First-principles data

## BaPd3Sn2 [P6mm]
r2SCAN results
remark: metallic, and in good metals electrons carry most of the heat
ratio of bulk modulus to shear modulus: 3.18
longitudinal wave velocity: 3.77 km s⁻¹
transverse wave speed c_T: 1.78 km s⁻¹
average sound speed v_avg: 2.00 km s⁻¹
Debye temperature θ_D: 211 K
κ_L,min: 0.51 W/m-K

## orthorhombic Ba3Al2Sn3 [Cmcm, No. 63]
r2SCAN results
remark: metallic, and in good metals electrons carry most of the heat
ratio of bulk modulus to shear modulus: 1.44
longitudinal wave velocity: 3.46 km s⁻¹
transverse wave speed c_T: 2.08 km s⁻¹
average sound speed v_avg: 2.30 km s⁻¹
Debye temperature θ_D: 213 K
κ_L,min: 0.41 W/m-K

## Y5ScAl4 [P4/mmm]
r2SCAN results
remark: metallic, and in good metals electrons carry most of the heat
ratio of bulk modulus to shear modulus: 1.60
longitudinal wave velocity: 5.28 km s⁻¹
transverse wave speed c_T: 3.08 km s⁻¹
average sound speed v_avg: 3.42 km s⁻¹
Debye temperature θ_D: 350 K
κ_L,min: 0.75 W/m-K

## tetragonal LaPd4P2 [P4_2/mnm, No. 136]
r2SCAN results
remark: metallic, and in good metals electrons carry most of the heat
ratio of bulk modulus to shear modulus: 3.88
longitudinal wave velocity: 4.66 km s⁻¹
transverse wave speed c_T: 2.04 km s⁻¹
average sound speed v_avg: 2.30 km s⁻¹
Debye temperature θ_D: 268 K
κ_L,min: 0.74 W/m-K

## monoclinic Cs2U3TaO12 [C2/m, No. 12]
r²SCAN+U results
ratio of bulk modulus to shear modulus: 1.69
longitudinal wave velocity: 4.73 km s⁻¹
transverse wave speed c_T: 2.72 km s⁻¹
average sound speed v_avg: 3.02 km s⁻¹
Debye temperature θ_D: 340 K
κ_L,min: 0.81 W/m-K

## tetragonal Sr2Pd3Ga4Al [P-4m2, No. 115]
r2SCAN results
remark: metallic, and in good metals electrons carry most of the heat
ratio of bulk modulus to shear modulus: 3.56
longitudinal wave velocity: 4.09 km s⁻¹
transverse wave speed c_T: 1.85 km s⁻¹
average sound speed v_avg: 2.08 km s⁻¹
Debye temperature θ_D: 228 K
κ_L,min: 0.58 W/m-K

## monoclinic YBiO2S [P2_1/m, No. 11]
r2SCAN results
ratio of bulk modulus to shear modulus: 2.54
longitudinal wave velocity: 4.53 km s⁻¹
transverse wave speed c_T: 2.30 km s⁻¹
average sound speed v_avg: 2.58 km s⁻¹
Debye temperature θ_D: 291 K
κ_L,min: 0.73 W/m-K

## MnPt12Sn3 [P4/mmm]
r2SCAN results
remark: metallic, and in good metals electrons carry most of the heat
ratio of bulk modulus to shear modulus: 3.12
longitudinal wave velocity: 4.21 km s⁻¹
transverse wave speed c_T: 1.99 km s⁻¹
average sound speed v_avg: 2.24 km s⁻¹
Debye temperature θ_D: 265 K
κ_L,min: 0.72 W/m-K